Simulation summary

Tl3CuNb2Se12 (P21/c) by BLYP (remark: it relaxed far from the starting structure) => volume of the conventional unit cell (72 atoms) 2561 Å³, volume per atom 35.57 Å³
Au3AgZn2 (P4/mmm) by PBEsol => volume of the conventional unit cell 94.61 Å³, number of formula units Z 1
Rb2Sn2O3 (Pmn21) by r2SCAN+rVV10 => volume of the conventional unit cell 338.5 Å³, number of atoms in the cell 14
ZrTi3Ta2Ge4 (Amm2) by PBEsol => volume of the conventional unit cell 325.8 Å³, number of atoms in the cell 20, volume per atom 16.29 Å³
MoSSe (Pnma) by PET-OMAD-S (machine-learned potential) => volume of the conventional unit cell 202.4 Å³, number of formula units Z 4
HgZnSe2 (P3m1) by PET-MAD-S 1.6 (machine-learned potential) => volume of the conventional unit cell 104.4 Å³, number of atoms in the cell 4
SiF4 (silicon tetrafluoride) (C2/c) by HSE06+D3 (remark: doubtful: two programs disagree under rVV10) => volume of the conventional unit cell (Z = 4) 301.1 Å³, volume per atom 15.05 Å³
MgTeO4 (P2/c) by r2SCAN => volume of the conventional unit cell 132.1 Å³, number of atoms in the cell 12
Pb2Si2CGe3 (Cmm2) by r2SCAN => volume of the conventional unit cell 364.5 Å³, number of atoms in the cell 16, volume per atom 22.78 Å³
Ni2CoSe2 (C2) by r2SCAN => volume of the conventional unit cell 151.2 Å³, number of formula units Z 2
Tm2MgO4 (Fd-3m) by r2SCAN => volume of the conventional unit cell (56 atoms) 763.8 Å³
InAlPSb (P3m1) by PBEsol => volume of the conventional unit cell 108.9 Å³, number of atoms in the cell 4, volume per atom 27.21 Å³